LiO8Ru2Tl (R-3); HSE; magnitude of the largest Ru magnetic moment within atomic spheres 0.38 μ_B; magnitude of the largest O magnetic moment within atomic spheres 0.13 μ_B
B10FeTh2 (Pbam); r²SCAN; C11 448 GPa; C12 134 GPa; C13 60.9 GPa; C22 448 GPa; C23 60.7 GPa; C33 535 GPa
Hf3S3SeTe2 (P31m), shear strain of +2.25% between the [11-20] and [0001] directions; optB88-vdW; calculated energy gap 0.2 eV
CaFeO14P4V (P1); r2SCAN+U; effective density of states in the valence band at 300 K 7.1e+20 cm⁻³; splitting between the top valence band and the next same-spin band 0.03 eV; energy distance to the opposite-spin VBM 1.59 eV
Pd5SeZn (P4/mmm); r²SCAN; CIE L* 83; CIELAB a* (+ red, − green) 1; b* (CIELAB color) 3; CIELAB chroma C* 3
RbKCdO2 (I4mm); r²SCAN; average volume per atom 23 A^3/atom
NiPdSi2 (P4mm); DFT-LDA; mean density of states in a window of roughly ±0.4 eV centred on EF 0.299 states/eV per atom
O8Pb5Te (P2_1/c); r²SCAN; average volume per atom 17 A^3/atom
Y3Pd2Al (P4/mmm); SevenNet-0 (machine-learned potential); formation energy per atom -0.7 eV atom⁻¹
P4/mmm CoPt(001) on P21/c Ca3WO6(010); r2SCAN+rVV10 (remark: this method failed a lab check: work of separation); work of interfacial separation 1.70 J/m^2
AlCZr2 (R-3m), with the lattice vectors of Zr2GaC; DFT-LDA; mean density of states in a window of roughly ±0.2 eV centred on EF 0.401 states/eV per atom; mean magnitude of the group velocity on the Fermi surface 4.363 10⁵ m/s
InNbO4 (C2/m), In vacancy, in the growth that favours it most; r2SCAN with HSE06 band edges (remark: further charges may be stable); formation energy at the VBM for charge state +2 2.50 eV; formation energy at the VBM for charge state +1 3.56 eV; formation energy at the VBM for charge state 0 5.47 eV; formation energy at the VBM for charge state -1 7.64 eV; formation energy at the VBM for charge state -2 8.97 eV
Rb6MgBr8 (Fm-3m); r2SCAN+rVV10; Bader volume averaged over Rb sites 28.9 Å3; Bader volume averaged over Mg sites 6.3 Å3; Bader volume averaged over Br sites 44.3 Å3
Ca3Ce2P6Th (C2/m); r2SCAN+rVV10; minimum Ce–P interatomic distance 2.85 angstrom; minimum Th–P interatomic distance 2.89 angstrom; minimum Ca–P interatomic distance 2.95 angstrom
FeLaO6SnSr (Pc), absolute temperature 300 K; r2SCAN+U; lattice contribution to the thermal conductivity parallel to a 4.3 W m-1 K-1; lattice thermal conductivity along the b axis 3.8 W m-1 K-1; κph ∥ c 4.3 W m-1 K-1
GaNaSb (C2/m); GGA-PBEsol; polycrystalline shear modulus in the Voigt-Reuss-Hill approximation 8.14 GPa; E_Hill 22.27 GPa; Poisson's ratio (Voigt–Reuss–Hill average) 0.368; longitudinal sound velocity vl (polycrystalline) 3.018 km/s; transverse wave speed cT in a polycrystalline solid 1.379 km/s; θD from the mean sound velocity 152.9 K